Within PBE+D3(BJ), HfZrSnSe6 (space group P3m1) is found to have a cell volume of 223.0 Å³ and a number of atoms in the cell of 9.
Within MACE-MPA-0 (machine-learned potential), RbLi₂Sb (space group #225) is found to have a cell volume of 400.7 Å³ and a number of formula units Z of 4.
Within PET-OMat-S (machine-learned potential), Hf₂WGeO₈ (space group #3) is found to have a cell volume (Z = 1) of 171.1 Å³.
Within r2SCAN+rVV10+SOC, PSiF7 (space group P-1) is found to have a cell volume (Z = 2) of 245.6 Å³.
Within PBEsol, chalcopyrite zinc germanium diphosphide is found to have a cell volume (Z = 4) of 315.3 Å³ and a volume per atom of 19.71 Å³.
CuSc2O4 (space group P2/c) was studied in r2SCAN, where its cell volume (14 atoms) equals 178.5 Å³.
Mn₃Te₂Cl₄ (space group #14) was studied in r2SCAN+rVV10, where its cell volume equals 443.9 Å³ and its number of atoms in the cell equals 18.
Within r2SCAN+rVV10, Zn₂HfGeO₆ (space group #146) is found to have a cell volume (hexagonal axes, 30 atoms) of 312.6 Å³ and a volume per atom of 10.42 Å³.
Within r2SCAN, SrHfSnS5 (space group Pbam) is found to have a cell volume (32 atoms) of 785.0 Å³ and a volume per atom of 24.53 Å³.
SrLa₂SnO₆ (space group #146) was studied in MACE-MPA-0 (machine-learned potential), where its cell volume (hexagonal axes, 30 atoms) equals 487.0 Å³ and its volume per atom equals 16.23 Å³.
GaSbTe (space group R-3m) was studied in r2SCAN+rVV10, where its cell volume (hexagonal axes) equals 576.4 Å³ and its number of formula units Z equals 6.
HfPtSSe₃ (space group #8) was studied in HSE06+D3, where its cell volume (Z = 2) equals 271.8 Å³.
Within PBE+U, Cs2Mn2Sb2O7 (space group Imm2) is found to have a cell volume (Z = 2) of 601.1 Å³ and a volume per atom of 23.12 Å³.
Within MACE-MPA-0 (machine-learned potential), ordered Zr₀.₅Ti₂.₅C₂ (space group #156) is found to have a cell volume of 131.0 Å³ and a number of atoms in the cell of 10.
Within PET-OMat-S (machine-learned potential), CoNi₆Al (space group #123) is found to have a cell volume of 88.26 Å³ and a number of formula units Z of 1.
iron monosulfide (space group #194) was studied in r2SCAN, where its cell volume equals 48.88 Å³ and its number of atoms in the cell equals 4.